Computed values

crystal	space group	system	theory	remark	result
rubidium fluoride Rb2F13	P-1, triclinic	-	DFT-r2SCAN	-	electron density of states mass 6.9 m_e; effective density of conduction states at 300 K 4.5e+20 per cm³; distance to the next conduction band of its spin 0.58 eV; distance to the conduction bottom of the other spin 0.69 eV; hole mass 8.1 m_e; hole density of states mass 9.7 m_e
Co-Al compound Co2Al	Pnma, orthorhombic	double counting: fixed, bands: r2scan, kelvin: 600	r²SCAN+DMFT at 600 K with a fixed double counting	-	magnetic ions' share of the states at the poorer edge of the gap by DMFT, taken as 0 if there is no gap or a wide band sets it 0.00 %
Sc4Co3Rh	Pmmm	-	DFT-r2SCAN	-	formation energy -0.5 eV/atom
cesium zinc arsenide CsZn4As3	P4/mmm, tetragonal	-	r²SCAN shifted to the HSE06 gap	-	calculated onset above band gap 1.18 eV; onset of direct absorption at 10 per μm 2.73 eV; direct absorption at 589 nm 3.3 per μm; efficiency of an ideal solar cell 0.5 μm thick by direct absorption 8.4 %
D022 NbPd3	-	[110]–[001] shear strain: +5.4%	optB86b-vdW	-	density of states within about 0.2 eV of the Fermi level 0.483 states/eV per atom; mean Fermi velocity 4.489 10⁵ m/s; energy relative to the unstrained cell 16.15 meV/atom; shear stress 6.297 GPa
BaCaLaBiO6	P4_2/nnm, tetragonal	-	DFT-r2SCAN	-	field gradient Vzz (Ba) -19.2 ×10²¹ V/m²; field gradient's asymmetry (Ba) 0.30; quadrupole coupling size (Ba) 110 MHz; highest NQR line (Ba) 55.6 MHz; field gradient Vzz (Ca) -0.96 ×10²¹ V/m²; field gradient's asymmetry (Ca) 0.49
Y2CSe	P6_3/mmc, hexagonal	-	DFT-r2SCAN	-	elastic constant (C11) 197 GPa; elastic constant (C12) 58.7 GPa; elastic constant (C13) 51.1 GPa; elastic constant (C33) 217 GPa; elastic constant (C44) 72.1 GPa
BaO(100)/InN(10-10) heterostructure	-	-	r²SCAN+rVV10 with HSE06 band edges	-	valence offset (film less substrate) -0.79 eV; conduction offset (film less substrate) 1.75 eV
VWAsP	Pmn2_1, orthorhombic	-	DFT-r2SCAN	-	mean Bader charge (V) 1.15 e; mean Bader charge (W) 0.77 e; mean Bader charge (As) -0.89 e; mean Bader charge (P) -1.03 e
Ca4AsNSe	I4mm, tetragonal	-	DFT-r2SCAN	-	largest longitudinal e 0.79 C/m²; largest longitudinal d 9.1 pC/N; largest shear d 9.5 pC/N; size of hydrostatic d 0.7 pC/N; largest longitudinal g 64.3 mV m/N; largest thickness coupling k2 3.9 %
IrZnIn	Imma	-	DFT-r2SCAN	-	bulk modulus 134 GPa
calcium titanium tin oxide Ca2TiSn2O8	C2/m, monoclinic	-	DFT-r2SCAN	-	elastic constant (C44) 69.9 GPa; elastic constant (C55) 53.7 GPa; elastic constant (C66) 36.1 GPa; elastic constant (C15) -1.2 GPa; elastic constant (C25) -8.6 GPa; elastic constant (C35) -26.8 GPa
GaAl5N4P2	P3m1, trigonal	1.5 GPa	DFT-PBEsol	without LO-TO splitting	highest zone-center phonon frequency 716 cm-1
potassium samarium selenide KSmSe2	R-3m, rhombohedral	at a temperature of 300 K	r²SCAN+rVV10	-	lattice thermal conductivity within one 100 nm grain (a) 4.0 W/(m K); lattice thermal conductivity within one 100 nm grain (b) 4.0 W/(m K); lattice thermal conductivity within one 100 nm grain (c) 1.6 W/(m K)
AlGeO3 (11-20)	P-31m, trigonal	d_slab = 7.3 Å	DFT-HSE06	-	surface electron affinity 4.2 eV
Li2AgIBr2	Cmc2_1, orthorhombic	-	r²SCAN+rVV10	-	energy above hull 58 meV/atom; cohesive energy 2.99 eV/atom; density 4.05 g/cm³; formation energy with spin-orbit coupling -1.181 eV/atom
barium bismuth indium oxide Ba4BiInO8	Cmmm, orthorhombic	-	DFT-r2SCAN	-	formation energy -2.4 eV/atom
vanadium nickel arsenide VNiAs	Pnma, orthorhombic	-	DFT-r2SCAN	-	formation energy -0.5 eV/atom
In2AlN3	Cmc21	-	r²SCAN, of the electrons alone, at long wavelengths	-	birefringence 0.021; refractive index 2.468
Y-Pd compound YPd	Cmcm, orthorhombic	-	DFT-r2SCAN	-	shear modulus 28 GPa; Young's modulus 77 GPa
mercury cadmium telluride Hg3CdTe4	P-43m, cubic	-	r²SCAN+rVV10	-	formation energy -0.2 eV/atom
strontium iridium gallium germanide SrIr4Ga2Ge4	I-42m, tetragonal	-	r²SCAN shifted to the HSE06 gap	-	calculated onset above band gap 0.40 eV; onset of direct absorption at 10 per μm 1.14 eV; direct absorption at 589 nm 25 per μm; efficiency of an ideal solar cell 0.5 μm thick by direct absorption 6.5 %
strontium zinc molybdenum oxide Sr2ZnMoO6	I4/m, tetragonal	nitrogen at the oxygen position (N_O), site multiplicity 4, Wyckoff letter e, coordinates 0 0 0.26	r²SCAN with HSE06 band edges	-	unpaired electrons (charge +3) 0.00; unpaired electrons (charge +2) 1; unpaired electrons (charge +1) 0.00; unpaired electrons (charge -1) 0.00
RbGaSi3O8	P-1, triclinic	-	DFT-HSE06	-	calculated band gap 6.5 eV